Simulation summary

Ta6O in C2/m by r2SCAN -> density 16.05 g/cm³, energy above competing phases 7 meV/atom, states at Fermi level 0.52 per eV per atom
SnGeVO6 in P42nm by r2SCAN+U -> energy of formation -2.10 eV/atom
BaSr2LaIn4 in R-3m by r2SCAN -> nearest neighbours (La–In) 3.37 Å, nearest neighbours (Sr–In) 3.47 Å, nearest neighbours (Ba–In) 3.60 Å
CdAlSbS in R3m, no. 160 by r2SCAN + SOC (remark: The undoped crystal's own electrons and holes change the coefficient by 10 μV/K or more up to 10¹⁸ per cm³ at 600 K and up to 10¹⁹ at 900 K, and the second set's often at heavier doping and lower temperature too. Those values hang on the gap, and on giving electrons and holes the same relaxation time. r2SCAN usually makes a gap too narrow. HSE06 gives these bands a gap of 0.83 eV) -> undoped Seebeck coefficient (300 K) -162 μV/K, undoped Seebeck coefficient (600 K) -118 μV/K, undoped Seebeck coefficient (900 K) -102 μV/K
AgCd8 in I4/mmm by r2SCAN -> energy of formation 0.02 eV/atom
AlCrO₃ in R3̄, no. 148 by r2SCAN + SOC -> orbital moments (spins along c, Cr) -0.024 μB, orbital moments (spins along a, Cr) -0.023 μB
stibnite Sb₂S₃ by r2SCAN+rVV10 -> bulk modulus 29 GPa; vs measured: bulk modulus 26.9 GPa
Ti3Pt5 in Ibam by r2SCAN -> density 15.10 g/cm³, cohesive energy 6.33 eV/atom, states at Fermi level 0.567 per eV per atom
tetragonal scheelite BiVO₄, cerium replacing bismuth, under the most favorable growth conditions for the defect by r2SCAN with HSE06 band edges -> formation energy with Fermi level in mid gap -0.03 eV
C₆H₁₃FO₅ in P2₁, no. 4 by r2SCAN+rVV10 -> mean Bader basin volume (C) 6.4 Å³, mean Bader basin volume (H) 4.4 Å³, mean Bader basin volume (O) 15.1 Å³, mean Bader basin volume (F) 15.1 Å³
Fm3̄m SrSe(100) on P6₃22 BaAl₂O₄(0001) by r2SCAN+rVV10 with HSE06 band edges -> valence offset (film less substrate) 2.37 eV, conduction offset (film less substrate) -0.32 eV
LiSr₂ReN₄ in P2₁/m, no. 11 by DD-r2SCANH with spin-orbit coupling -> excess of the least direct gap over the band gap by DD-r2SCANH 0.00 eV
HgC₁₂N₆H₈Br₂ in P1̄, no. 2 by r2SCAN+rVV10 -> hole mass (at 6° from [011]) 0.88 m_e, hole mass (at 5° from [01−1]) 4.0 m_e
La₂Pt₄In₅ in Fmmm, no. 69 by r2SCAN -> colour CIELAB (L*) 75, colour CIELAB (a*) 5, colour CIELAB (b*) 4, colour CIELAB (C*) 6
Fd-3m LaRh2(100) on P-4m2 AlInP2(100) [zincblende (110)] by r2SCAN+rVV10 (remark: this method failed a lab check: work of separation) -> work of separation 2.49 J/m²
Pb2SnS3 in P-3m1 by PET-OMAD-S (machine-learned potential) -> energy of formation -0.52 eV/atom